Computed values

compound	symmetry	functional	minimum pitch between two waveguides at 1550 nm [nm]
CuAlGeTe₄	#82	MPB, on r2SCAN with the gap of HSE06	1065